DFT results

compound & symmetry & case & functional & result \\
\hline
KAl2SbO6 & Cmcm & - & r²SCAN & density ρ 3.60 g cm⁻³; formation energy with respect to competing phases 55 meV per atom; cohesive energy 5.25 eV per atom \\
rhombohedral Ga$_{3}$B$_{2}$Sb$_{5}$ & #160 & - & r²SCAN & min. optical phonon freq. at Γ (imag. as negative) 38.30 cm^-1; average κ$_{L}$ at 300 K 20.59 W/m-K; lattice contribution to the thermal conductivity normal to the c axis at 300 K 23.68 W/m-K; direction-averaged lattice contribution to the thermal conductivity at 300 K with every element isotopically pure 21.43 W/m-K \\
P3121 BaZnO2(10-10) on Fm-3m NaI(110) & - & - & r²SCAN+rVV10 with HSE06 band edges & valence band offset (BaZnO$_{2}$ relative to NaI) -0.01 eV; conduction band offset (BaZnO$_{2}$ relative to NaI) -0.49 eV \\
tetragonal bismuth iron protactinium oxide BiFe$_{2}$PaO$_{8}$ & #119 & - & r²SCAN+U & magnetic moment per atom 0.00 Bohr magnetons per atom \\
tetragonal intermetallic SrAgPt$_{2}$Sn & #119 & - & r²SCAN & density ρ 10.55 g cm⁻³; mean nearest-neighbour (NN) spacing 2.793 Å; lattice parameter a 4.304 Å; length of lattice vector c 11.97 Å; mean Ag-site bond distance (CN = 4) 2.743 Å \\
rhombohedral intermetallic ScZr$_{4}$Ni$_{5}$Sn$_{5}$ & #160 & - & r²SCAN & unscreened plasma frequency 1.38 eV; rms electron group velocity at E$_{F}$ 2.12 ×10⁵ m/s; bulk resistivity × electron mean free path 57.2 ×10⁻¹⁶ Ω m²; ω$_{p}$,min 0.91 eV; maximum Drude plasma frequency 1.56 eV; ρλ along the most favorable axis 44.7 ×10⁻¹⁶ Ω m² \\
trigonal strontium calcium oxide Sr$_{2}$CaO$_{3}$ & #164 & conduction electrons & HSE06 + spin-orbit coupling & thermopower S with 1e+18 carriers/cm³ at 600 K -608 uV/K; thermopower S with 1e+19 carriers/cm³ at 600 K -410 uV/K; thermopower S with 1e+20 carriers/cm³ at 600 K -218 uV/K; thermopower S with 1e+21 carriers/cm³ at 600 K -71 uV/K \\
cubic intermetallic FeGa$_{4}$ & #229 & - & r²SCAN & spontaneous magnetization 0.25 T; spin polarization ratio at the Fermi level 66 % \\
DyIr3B2 & P6/mmm & free holes & HSE06 & thermopower S with 1e+18 carriers/cm³ at 300 K -6 uV/K; thermopower S with 1e+19 carriers/cm³ at 300 K -6 uV/K; thermopower S with 1e+20 carriers/cm³ at 300 K -6 uV/K; thermopower S with 1e+21 carriers/cm³ at 300 K -5 uV/K \\
monoclinic C$_{2}$H$_{8}$CuMoN$_{2}$O$_{4}$ & #14 & - & r²SCAN+rVV10 & m$_{h}$* along b 24 m0; hole effective mass at 6° from the a axis 35 m0 \\
tetragonal nickel tin germanide Ni$_{6}$SnGe & #123 & 119Sn Mössbauer effect & r²SCAN & isomer shift at Sn nuclei (CaSnO$_{3}$ or SnO$_{2}$ standard) 1.43 mm/s; QS(Sn) -0.16 mm/s; tin electric field gradient (V$_{zz}$) 1.91 ×10²¹ V/m²; EFG asymmetry parameter η at the Sn site 0.00 \\
cubic intermetallic RhPtZn$_{2}$ & #225 & - & PBEsol + spin-orbit coupling & critical temperature for superconductivity with Coulomb parameter μ* = 0.10 0.00 K; critical temperature for superconductivity with Coulomb parameter μ* = 0.16 0.00 K \\